Computed values

Ni3Sn (Pmmn), (001) surface
functional: RPBE
DFT-RPBE OH adsorption energy: 0.49 eV
energy of chlorine adsorption with the revised Perdew–Burke–Ernzerhof (RPBE) functional: -0.51 eV
Cl adsorption energy minus OH adsorption energy (RPBE): -0.99 eV